Simulation summary

monoclinic calcium orthovanadate (Ca₃V₂O₈) (C2/m); DFT-r2SCAN; percent change in lattice parameter a per 1% change in volume 0.80; percentage b-axis strain at 1% volumetric strain 0.26; percent c-axis strain at 1% volumetric strain -0.22